DFT results

monoclinic CdMgSe2 (Cm) | LDA | CdSe–MgSe mixing energy (P63mc endmembers as reference) 2.655 meV atom⁻¹